* Na2LiCa6N3Te3 in No. 12: HSE06 mean distance from Li to its 2 nearest neighbours 2.113 Å, mean distance from Na to its 2 nearest neighbours 2.390 Å